Formula; Space group; System; Method; Remark; Result; experiment
SrPdF6; R-3; -; r2SCAN meta-GGA; has imaginary modes; "wavenumber of the most imaginary phonon mode -25 cm⁻¹; maximum phonon frequency 653 cm⁻¹; maximum ωLO(Γ) 653 cm⁻¹"; -
NiCu₅Co₄; P2/m, monoclinic; +1.6% uniaxial strain along [100]; PET-OMat-S (machine-learned potential); -; "strain energy 1.546 meV atom⁻¹; uniaxial stress σ (positive in tension) 2.771 GPa"; -
GaZn₃La₂Ge₄; P4̄m2, tetragonal; -; r2SCAN meta-GGA; -; orbital-resolved DOS at EF for Ge 4p (eV⁻¹ per Ge atom) 0.22; -
SrAs₂O₆; P3̄1m, trigonal; O vacancy (VO); r2SCAN with HSE06 band edges; -; PL FWHM (300 K, hole capture, initial charge +1) 0.84 eV; -
Zn₃Po₂Se; Cc, monoclinic; -; r2SCAN+rVV10; -; "average Bader charge of Zn 0.60 e; average Bader charge of Po -0.49 e; average Bader charge of Se -0.82 e"; -
In₂TlK₃Cl₆; C2/m, monoclinic; -; r2SCAN+rVV10; -; "closest K–Cl contact distance 3.10 Å; closest In–Cl contact distance 3.18 Å; closest Tl–Cl contact distance 3.20 Å"; -
Ni₃AgSb₂Bi; Cm, monoclinic; -1.5% uniaxial strain along [001]; r2SCAN meta-GGA; -; "average DOS within approximately ±0.2 eV of the Fermi level 0.406 states/eV per atom; strain energy 1.378 meV atom⁻¹; uniaxial stress σ (positive in tension) -1.659 GPa"; -
RbMnN2; Fd-3m; -; r2SCAN meta-GGA; -; enthalpy of formation -0.3 eV/atom; -
Al₉Fe₄TbSi₆; P4₂/nmc, tetragonal; -; r2SCAN meta-GGA; -; enthalpy of formation -0.3 eV/atom; -
Al₅AuTe₈; P4̄2m, tetragonal; at 300 K; r2SCAN+rVV10; -; "cubic anharmonicity of the forces at classical thermal amplitudes as a percentage of the harmonic term 19; % of heat-carrying phonon scattering from 4ph processes 18; percent of lattice heat conduction due to interband phonon tunneling 10"; -
AlTi₂C MAX phase; -; at 300 K; r2SCAN meta-GGA; "metallic, and in good metals electrons carry most of the heat; the lattice part leaves out scattering by electrons, so may be too high"; "carrier thermal conductivity at room temperature according to the Wiedemann–Franz law 65 W m-1 K-1; κL,a 35 W m-1 K-1; lattice thermal conductivity along [010] 35 W m-1 K-1; κ_lat (c axis) 19 W m-1 K-1"; thermal conductivity 26 W/(m K) (211 MAX phase, 298 K, lattice part)
AgLiCl₂; P4̄m2, tetragonal; -; AFQMC; -; atomization energy per atom 3.145 eV/atom; -